DFT results

Calculations on the (Al_Zn–Na_Zn) defect complex in cubic ZnS with hybrid DFT (HSE06) yield a M_tot (q = 0) of 0 μ_B.

Calculations on Np(PO4)F (C2/m) with DFT (r2SCAN) yield an E_form of -3.16 eV per atom.

With DFT (r2SCAN), we obtain for CaPt3P (P4mm) a calculated band gap Eg of 0.00 eV. As measured, CaPt3P (antiperovskite-based tetragonal, P4/nmm) has a band gap of 0 eV (a metal, no gap).

Calculations on SnGe3O8 (Immm) with DFT (r2SCAN) yield a shear modulus G of 125 GPa, a Young's modulus (Y) of 319 GPa, a Poisson's ratio of 0.27, a volumetric mass density of 6.42 g/cm^3, a bulk modulus −V(∂P/∂V) of 228 GPa and a universal elastic anisotropy index of 1.5.